Computed values

DFT-HSE06 gives neutral antisite Sb on the Si sublattice (Sb(Si)) in tetragonal Ni9Si2Sb in No. 123 (supercell size: 48 atoms, reference: pure elements) (remark: doubtful: it includes the strain energy of another functional's geometry) a formation energy of 1.21 eV.

DFT-r2SCAN predicts that a neutral Rb vacancy (V(Rb)) in orthorhombic CdRb2O2 in No. 60 (at the Rb-rich extreme) has a formation energy of 2.65 eV.